{"formula": "tetragonal HfNiSi2", "sg": "P4/nmm", "xc": "PBEsol", "remark": "without LO-TO splitting", "highest Γ-point phonon frequency [cm^-1]": 389}
{"formula": "rhombohedral Ni2RhSn4", "sg": "R-3m", "xc": "r2SCAN", "average QTAIM atomic volume of Ni [Å^3]": 14.6, "average QTAIM atomic volume of Rh [Å^3]": 19.8, "average QTAIM atomic volume of Sn [Å^3]": 20.7}
{"formula": "rhombohedral Sc2InAlN4", "sg": "R-3m", "xc": "r2SCAN", "electron effective mass m* [m₀]": 0.55}
{"formula": "tetragonal Mg4PdSn3", "sg": "P4/mmm", "xc": "r2SCAN", "interband part of Im ε(ω) at a photon energy of 3 eV": 11, "interband part of Im ε(ω) at a photon energy of 5 eV": 3.5}
{"formula": "monoclinic Ag2Fe4S7", "sg": "P2_1", "xc": "HSE06", "theoretical minimum direct energy gap [eV]": 1.22}
{"formula": "distorted perovskite calcium hafnium sulfide", "case": "neutral point defect v_{S}, under sulfur-rich conditions, 8d position at fractional coordinates 0.19, 0.56, 0.68", "xc": "r2SCAN", "E_f [eV]": 4.44}
{"formula": "Li4ZnSe3", "sg": "Cc", "xc": "r²SCAN shifted to the HSE06 gap", "refractive index at 589 nm nearly parallel to a*": 2.25, "n (E ∥ b, λ = 589 nm)": 2.27, "RI at 589 nm (6° from the c axis)": 2.27}
{"formula": "tetragonal La4BiSe3", "sg": "I4/mmm", "xc": "r²SCAN+rVV10", "remark": "metallic, and in good metals electrons carry most of the heat", "ratio of bulk to shear moduli (K/G)": 1.97, "longitudinal acoustic velocity [km/s]": 4.08, "transverse acoustic velocity [km/s]": 2.25, "average elastic wave velocity vm [km/s]": 2.50, "T_Debye [K]": 239, "minimum lattice thermal conductivity κ_min [W/m-K]": 0.49}